Compound	Symmetry	Method	Net moment [μB/atom]
CuO$_{10}$P$_2$V$_2$	P2$_1$/c, #14	r2SCAN+U	0.00